compound; space group; theory; result
SrPdCuGa2; I-4m2, tetragonal; r²SCAN; "electric field gradient (EFG) Vzz at gallium nuclei 2.83 ×10²¹ V/m²; (Vxx − Vyy)/Vzz at the Ga site 0.07; abs(CQ) for Ga 11.7 MHz; highest NQR transition frequency for Ga 5.85 MHz"
Mg2HgCdS4; I-42m, tetragonal; r²SCAN; "electric field gradient (EFG) Vzz at sulfur nuclei 4.82 ×10²¹ V/m²; (Vxx − Vyy)/Vzz at the S site 0.83; abs(CQ) for S 8.09 MHz; highest NQR transition frequency for S 4.48 MHz"
Hf3Co8In; P3m1, trigonal; r²SCAN; "electric field gradient (EFG) Vzz at indium nuclei 1.35 ×10²¹ V/m²; (Vxx − Vyy)/Vzz at the In site 0.00; abs(CQ) for In 25.2 MHz; highest NQR transition frequency for In 4.20 MHz"
C8H18BrNO2SZn; P-1, triclinic; r2SCAN+rVV10; "electric field gradient (EFG) Vzz at nitrogen nuclei -8.85 ×10²¹ V/m²; (Vxx − Vyy)/Vzz at the N site 0.05; abs(CQ) for N 4.37 MHz; highest NQR transition frequency for N 3.33 MHz; electric field gradient (EFG) Vzz at zinc nuclei -8.16 ×10²¹ V/m²; (Vxx − Vyy)/Vzz at the Zn site 0.49"
HoMn2Si2; I4/mmm, tetragonal; r²SCAN; "electric field gradient (EFG) Vzz at manganese nuclei 0.82 ×10²¹ V/m²; (Vxx − Vyy)/Vzz at the Mn site 0.00; abs(CQ) for Mn 6.53 MHz; highest NQR transition frequency for Mn 1.96 MHz; electric field gradient (EFG) Vzz at silicon nuclei 1.75 ×10²¹ V/m²; (Vxx − Vyy)/Vzz at the Si site 0.00"
MnP3O9; Pccn, orthorhombic; r2SCAN+U; "electric field gradient (EFG) Vzz at manganese nuclei -6.23 ×10²¹ V/m²; (Vxx − Vyy)/Vzz at the Mn site 0.15; abs(CQ) for Mn 49.7 MHz; highest NQR transition frequency for Mn 14.9 MHz"
FrCu2IBr2; P21/m; r2SCAN+rVV10; "electric field gradient (EFG) Vzz at iodine nuclei -21.5 ×10²¹ V/m²; (Vxx − Vyy)/Vzz at the I site 0.67; abs(CQ) for I 358 MHz; highest NQR transition frequency for I 100 MHz"
CsAlBP2O8(OH); P21/c; r²SCAN; "electric field gradient (EFG) Vzz at cesium nuclei 6.27 ×10²¹ V/m²; (Vxx − Vyy)/Vzz at the Cs site 0.62; abs(CQ) for Cs 0.520 MHz; highest NQR transition frequency for Cs 0.107 MHz; electric field gradient (EFG) Vzz at aluminum nuclei 0.66 ×10²¹ V/m²; (Vxx − Vyy)/Vzz at the Al site 0.72"
Ca3Mg2Fe(CO3)6; P-1, triclinic; r2SCAN+U; "electric field gradient (EFG) Vzz at magnesium nuclei -0.166 ×10²¹ V/m²; (Vxx − Vyy)/Vzz at the Mg site 0.43; abs(CQ) for Mg 0.798 MHz; highest NQR transition frequency for Mg 0.232 MHz; electric field gradient (EFG) Vzz at iron nuclei 19.0 ×10²¹ V/m²; (Vxx − Vyy)/Vzz at the Fe site 0.15"
Sc2AgSe; Cmcm, orthorhombic; r²SCAN; "electric field gradient (EFG) Vzz at silver nuclei -11.8 ×10²¹ V/m²; (Vxx − Vyy)/Vzz at the Ag site 0.15; electric field gradient (EFG) Vzz at selenium nuclei -2.56 ×10²¹ V/m²; (Vxx − Vyy)/Vzz at the Se site 0.95"
C16H17AlBrNS; P-1, triclinic; r2SCAN+rVV10; "electric field gradient (EFG) Vzz at bromine nuclei 74.2 ×10²¹ V/m²; (Vxx − Vyy)/Vzz at the Br site 0.13; abs(CQ) for Br 554 MHz; highest NQR transition frequency for Br 278 MHz"
Co2Mn3Cr(PO4)6; P1, triclinic; r2SCAN+U; "electric field gradient (EFG) Vzz at chromium nuclei 1.45 ×10²¹ V/m²; (Vxx − Vyy)/Vzz at the Cr site 0.73; abs(CQ) for Cr 5.26 MHz; highest NQR transition frequency for Cr 2.85 MHz"
LaSe2F; P-1, triclinic; r²SCAN; "electric field gradient (EFG) Vzz at lanthanum nuclei 8.53 ×10²¹ V/m²; (Vxx − Vyy)/Vzz at the La site 0.36; abs(CQ) for La 42.5 MHz; highest NQR transition frequency for La 8.99 MHz; electric field gradient (EFG) Vzz at fluorine nuclei -3.68 ×10²¹ V/m²; (Vxx − Vyy)/Vzz at the F site 0.15"
TaNbSe3; P21/m, monoclinic; r²SCAN; "electric field gradient (EFG) Vzz at tantalum nuclei 10.3 ×10²¹ V/m²; (Vxx − Vyy)/Vzz at the Ta site 0.99; abs(CQ) for Ta 786 MHz; highest NQR transition frequency for Ta 151 MHz; electric field gradient (EFG) Vzz at niobium nuclei 3.22 ×10²¹ V/m²; (Vxx − Vyy)/Vzz at the Nb site 0.44"
LiCu5I6; P3m1, trigonal; r2SCAN+rVV10; electric field gradient (EFG) Vzz at lithium nuclei 0.00 ×10²¹ V/m²
Ba2CuGeSi2; Fmmm, orthorhombic; r²SCAN; "electric field gradient (EFG) Vzz at copper nuclei 6.97 ×10²¹ V/m²; (Vxx − Vyy)/Vzz at the Cu site 0.30; abs(CQ) for Cu 37.1 MHz; highest NQR transition frequency for Cu 18.8 MHz; electric field gradient (EFG) Vzz at germanium nuclei 5.64 ×10²¹ V/m²; (Vxx − Vyy)/Vzz at the Ge site 0.24"
C40H24N6O8Zn2; P-1, triclinic; r2SCAN+rVV10; "electric field gradient (EFG) Vzz at zinc nuclei -5.85 ×10²¹ V/m²; (Vxx − Vyy)/Vzz at the Zn site 0.64; abs(CQ) for Zn 17.3 MHz; highest NQR transition frequency for Zn 4.85 MHz"
Na4Y3NpS8; R-3m; r²SCAN; "electric field gradient (EFG) Vzz at yttrium nuclei 1.71 ×10²¹ V/m²; (Vxx − Vyy)/Vzz at the Y site 0.13"
Ru2Zn6Ge; C2/m, monoclinic; r²SCAN; "electric field gradient (EFG) Vzz at ruthenium nuclei 4.81 ×10²¹ V/m²; (Vxx − Vyy)/Vzz at the Ru site 0.91; abs(CQ) for Ru 53.5 MHz; highest NQR transition frequency for Ru 14.4 MHz; electric field gradient (EFG) Vzz at germanium nuclei 21.0 ×10²¹ V/m²; (Vxx − Vyy)/Vzz at the Ge site 0.43"
Y2Pd4InSn; P-3m1, trigonal; r²SCAN; "electric field gradient (EFG) Vzz at yttrium nuclei -4.17 ×10²¹ V/m²; (Vxx − Vyy)/Vzz at the Y site 0.00; electric field gradient (EFG) Vzz at indium nuclei 18.5 ×10²¹ V/m²; (Vxx − Vyy)/Vzz at the In site 0.00; abs(CQ) for In 345 MHz; highest NQR transition frequency for In 57.5 MHz"
Cr(SH)S; Pnma, orthorhombic; r²SCAN; "electric field gradient (EFG) Vzz at chromium nuclei -0.56 ×10²¹ V/m²; (Vxx − Vyy)/Vzz at the Cr site 0.95; abs(CQ) for Cr 2.04 MHz; highest NQR transition frequency for Cr 1.16 MHz; electric field gradient (EFG) Vzz at hydrogen nuclei 1.71 ×10²¹ V/m²; (Vxx − Vyy)/Vzz at the H site 0.04"
KAg3Cd(CN)6; P312, trigonal; r²SCAN; "electric field gradient (EFG) Vzz at cadmium nuclei -1.51 ×10²¹ V/m²; (Vxx − Vyy)/Vzz at the Cd site 0.00; electric field gradient (EFG) Vzz at carbon nuclei -6.22 ×10²¹ V/m²; (Vxx − Vyy)/Vzz at the C site 0.05; electric field gradient (EFG) Vzz at nitrogen nuclei -6.78 ×10²¹ V/m²; (Vxx − Vyy)/Vzz at the N site 0.03"
Rh2SnP; Pmmn, orthorhombic; r²SCAN; "electric field gradient (EFG) Vzz at rhodium nuclei -3.16 ×10²¹ V/m²; (Vxx − Vyy)/Vzz at the Rh site 0.22; electric field gradient (EFG) Vzz at tin nuclei 10.2 ×10²¹ V/m²; (Vxx − Vyy)/Vzz at the Sn site 0.70; electric field gradient (EFG) Vzz at phosphorus nuclei 2.90 ×10²¹ V/m²; (Vxx − Vyy)/Vzz at the P site 0.23"
V3CoRu2; P4/mmm, tetragonal; r²SCAN; "electric field gradient (EFG) Vzz at cobalt nuclei 0.66 ×10²¹ V/m²; (Vxx − Vyy)/Vzz at the Co site 0.00; abs(CQ) for Co 6.70 MHz; highest NQR transition frequency for Co 1.43 MHz; electric field gradient (EFG) Vzz at ruthenium nuclei 0.75 ×10²¹ V/m²; (Vxx − Vyy)/Vzz at the Ru site 0.00"